Calculated properties

Task: estimate the Stillinger-Weber (force field) result for CdS (space group P63mc).
Answer: unit cell volume 397.3 Å³ and number of atoms in the cell 16

Q: What does r2SCAN+U give for Na<sub>3</sub>LiNiSeO<sub>6</sub> (space group C2)?
A: The unit cell volume (Z = 2) is 241.2 Å³.

Task: estimate the PBEsol result for Hf2FeN (space group R-3m).
Answer: unit-cell volume (hexagonal axes, Z = 3) 165.1 Å³

Task: estimate the r²SCAN result for VIn4 (space group Im-3m).
Answer: cell volume (10 atoms) 252.9 Å³

Q: What does r²SCAN give for Ti<sub>3</sub>PO<sub>2</sub> (space group P-3m1)?
A: The unit cell volume is 69.90 Å³, the number of atoms in the cell is 6 and the volume per atom is 11.65 Å³.

Task: estimate the r²SCAN result for Li<sub>2</sub>NiO<sub>3</sub> (space group C2/m).
Answer: volume of the conventional unit cell 188.9 Å³, number of formula units Z 4 and volume per atom 7.870 Å³

Task: estimate the PBEsol result for Au<sub>3</sub>P<sub>2</sub> (space group P-4m2).
Answer: unit-cell volume (5 atoms) 88.67 Å³

Q: What does PBE give for Dy3S3I2Br (space group C2/m)?
A: The unit cell volume (36 atoms) is 1218 Å³ and the volume per atom is 33.83 Å³.

Q: What does PBE give for LiPt2Al (space group Fm-3m)?
A: The conventional cell volume (16 atoms) is 217.8 Å³ and the volume per atom is 13.61 Å³.

Q: What does r2SCAN+rVV10 give for K<sub>2</sub>AuAsS<sub>4</sub> (space group P2<sub>1</sub>/m)?
A: The conventional cell volume (Z = 2) is 419.0 Å³.

Q: What does EAM (force field) give for Mo<sub>6</sub>Co<sub>7</sub> μ phase?
A: The conventional cell volume (hexagonal axes) is 531.1 Å³ and the number of formula units Z is 3.

Q: What does r²SCAN give for Ag<sub>6</sub>ZnSn<sub>2</sub> (space group Immm)?
A: The cell volume is 348.4 Å³, the number of atoms in the cell is 18 and the volume per atom is 19.36 Å³.

Q: What does r2SCAN+rVV10 give for Tl<sub>3</sub>VSe<sub>4</sub> (space group I-43m)?
A: The cell volume V (16 atoms) is 463.4 Å³.

Q: What does r2SCAN+U give for Li<sub>2</sub>CrV<sub>3</sub>O<sub>8</sub> (space group C2/m)?
A: The cell volume V (Z = 2) is 283.1 Å³.

Q: What does PET-OMAD-S (machine-learned potential) give for SrH2 (space group Fm-3m)?
A: The unit-cell volume (Z = 4) is 193.6 Å³ and the volume per atom is 16.14 Å³.

Q: What does rev-vdW-DF2 give for InSb<sub>2</sub>Te<sub>4</sub> (space group C2/m)?
A: The cell volume V is 445.1 Å³ and the number of formula units Z is 2.

Q: What does WC give for cubic AlP?
A: The volume of the conventional unit cell is 166.0 Å³ and the number of formula units Z is 4.

Q: What does rev-vdW-DF2 give for trigonal Lu₂AsBr₂ (space group P-3m1)?
A: The unit cell volume (Z = 1) is 131.8 Å³.

Q: What does r²SCAN give for wurtsalt ZnZrN<sub>2</sub>?
A: The cell volume V (4 atoms) is 49.20 Å³.

Task: estimate the r²SCAN result for t-HfO<sub>2</sub>.
Answer: unit-cell volume 65.57 Å³, number of formula units Z 2 and volume per atom 10.93 Å³

Task: estimate the PBEsol result for CuRhO<sub>2</sub> (space group P6<sub>3</sub>/mmc).
Answer: volume of the unit cell 92.26 Å³ and number of formula units Z 2

Task: estimate the r²SCAN result for Li<sub>3</sub>SbO<sub>4</sub> (space group P-43n).
Answer: unit-cell volume 175.0 Å³, number of formula units Z 2 and volume per atom 10.94 Å³

Task: estimate the rigid-ion Morse (force field) result for Ca<sub>6</sub>SnO<sub>8</sub> (space group Fm-3m).
Answer: volume of the unit cell (Z = 4) 863.3 Å³

Task: estimate the r²SCAN result for Ca<sub>2</sub>IrSi<sub>3</sub> (space group Fmmm).
Answer: cell volume V (Z = 8) 1001 Å³

Task: estimate the r2SCAN+D4 result for HgS (space group Pnma).
Answer: unit cell volume (Z = 4) 199.4 Å³ and volume per atom 24.92 Å³

Q: What does PBEsol give for AlGa<sub>2</sub>As<sub>3</sub> (space group P3m1)?
A: The volume of the unit cell (6 atoms) is 138.0 Å³ and the volume per atom is 23.01 Å³.

Q: What does r2SCAN+U give for Li<sub>4</sub>MnCr<sub>3</sub>O<sub>8</sub> (space group C2/m)?
A: The unit-cell volume is 282.6 Å³, the number of atoms in the cell is 32 and the volume per atom is 8.830 Å³.

Task: estimate the r²SCAN result for BaIn<sub>3</sub> (space group P6<sub>3</sub>/mmc).
Answer: unit cell volume 258.5 Å³, number of formula units Z 2 and volume per atom 32.31 Å³

Q: What does EAM (force field) give for Co<sub>2</sub>NiAl (space group P4/mmm) (remark: doubtful: it relaxed to a cell whose proportions differ from the given one's by over 8%)?
A: The conventional cell volume is 49.26 Å³ and the number of formula units Z is 1.

Task: estimate the r²SCAN result for ZrTaB<sub>4</sub> (space group P6/mmm).
Answer: unit cell volume (6 atoms) 57.90 Å³

Task: estimate the PBEsol result for Y2CuGa (space group Fm-3m).
Answer: volume of the unit cell (16 atoms) 340.1 Å³

Task: estimate the r²SCAN result for MnPd<sub>3</sub>Ag (space group P2<sub>1</sub>/m).
Answer: cell volume (10 atoms) 153.9 Å³ and volume per atom 15.39 Å³